First-principles data

According to DFT-LDA, rock-salt PbSe (Fm-3m) has a unit cell volume of 221.6 Å³ and a number of atoms in the cell of 8.
At the DFT (r2SCAN) level, Cs₅AuO₂Se (P4/mmm) shows a unit cell volume of 337.6 Å³ and a number of formula units Z of 1.
According to DFT (PBEsol), VWRhAg (Pmmm) has a unit cell volume (4 atoms) of 57.69 Å³.
According to DFT (r2SCAN), Nb₂ZnIn (I4/mmm) has a unit cell volume of 141.4 Å³ and a number of atoms in the cell of 8.
According to BEEF-vdW, SrPtAl (P2₁3) has a unit cell volume (Z = 4) of 312.4 Å³.
At the r²SCAN+rVV10 level, Li₂PbF₆ (R3̄) shows a unit cell volume (hexagonal axes) of 323.2 Å³ and a number of formula units Z of 3.
According to DFT (r2SCAN), InGa₂Sb₃N₆ (Amm2) has a unit cell volume of 369.9 Å³, a number of formula units Z of 2 and a volume per atom of 15.41 Å³.
According to rev-vdW-DF2, Nb2Mo2CP3 (P3m1) has a unit cell volume (Z = 1) of 112.3 Å³ and a volume per atom of 14.03 Å³.
According to PET-OMAD-S (machine-learned potential), Sc₄HfCu₅ (P4/mmm) has a unit cell volume (Z = 1) of 165.1 Å³.
At the hybrid DFT (HSE06) level, Ag₃TeS₃F (R3m) shows a unit cell volume (hexagonal axes, Z = 3) of 582.7 Å³.
At the DFT (PBEsol) level, CaPdP (P6₃/mmc) shows a unit cell volume of 116.7 Å³ and a number of atoms in the cell of 6.
At the DFT (r2SCAN) level, BaSrCu3O5 (Amm2) shows a unit cell volume (20 atoms) of 281.7 Å³ and a volume per atom of 14.08 Å³.
At the DFT (r2SCAN) level, MoAg₅₅Al₈ (P4/mmm) shows a unit cell volume (64 atoms) of 1087 Å³.
At the GFN1-xTB (tight binding) level, SiC (P6₃/mmc) shows a unit cell volume of 38.25 Å³ and a number of atoms in the cell of 4.
According to DFT (PBEsol), InBPSb (P3m1) has a unit cell volume of 85.85 Å³, a number of formula units Z of 1 and a volume per atom of 21.46 Å³.
According to r²SCAN+U, La₄GeV₃O₁₆ (C222) has a unit cell volume (48 atoms) of 733.0 Å³.
At the r²SCAN+rVV10 level, Hg4PoTe3 (Cm) shows a unit cell volume (16 atoms) of 549.3 Å³.
At the DFT (PBEsol) level, CuAg₂C₃N₃S₃ (Cm) shows a unit cell volume (Z = 2) of 474.3 Å³.
At the WC level, Sr2CuWO6 (I4/m) (remark: doubtful) shows a unit cell volume (20 atoms) of 246.9 Å³ and a volume per atom of 12.35 Å³.
According to DFT (r2SCAN), Ba₃V₂O₈ (R3̄m) has a unit cell volume (hexagonal axes, Z = 3) of 620.3 Å³.
According to DFT (r2SCAN), Mg₂Ni₆B (Fm3̄m) has a unit cell volume (Z = 4) of 402.5 Å³ and a volume per atom of 11.18 Å³.
According to DFT (PBEsol), BaAg₂Te₂ (Pnma) has a unit cell volume (Z = 4) of 575.1 Å³ and a volume per atom of 28.75 Å³.
At the DFT (PBEsol) level, NaGaIn₂Br₆ (R3̄) shows a unit cell volume (hexagonal axes) of 898.7 Å³ and a number of formula units Z of 3.
At the r²SCAN+U level, K₄PuO₅ (P1̄) shows a unit cell volume of 354.6 Å³ and a number of atoms in the cell of 20.
According to DFT (r2SCAN), antiperovskite Y₃TlC has a unit cell volume of 118.4 Å³ and a number of atoms in the cell of 5.
At the r²SCAN+U level, Li₃NiF₄ (I4/mmm) shows a unit cell volume (16 atoms) of 149.3 Å³ and a volume per atom of 9.330 Å³.
At the DFT (PBEsol) level, Hg₂SSe (P4̄m2) (remark: doubtful) shows a unit cell volume of 109.2 Å³, a number of formula units Z of 1 and a volume per atom of 27.30 Å³.
At the r²SCAN+rVV10 level, CdAlSbS (R3m) shows a unit cell volume (hexagonal axes) of 323.9 Å³ and a number of formula units Z of 3.
According to DFT-LDA, Rh₃Ga (I4/mmm) has a unit cell volume (8 atoms) of 106.9 Å³.
According to DFT (r2SCAN), SbGa₂Al₂N₅ (R3m) has a unit cell volume (hexagonal axes) of 358.5 Å³ and a number of formula units Z of 3.
At the vdW-DF level, α-N (Pa-3) shows a unit cell volume (8 atoms) of 163.5 Å³.
According to r²SCAN+rVV10, Mo₄SeTe₇ (P3m1) has a unit cell volume (12 atoms) of 301.1 Å³ and a volume per atom of 25.09 Å³.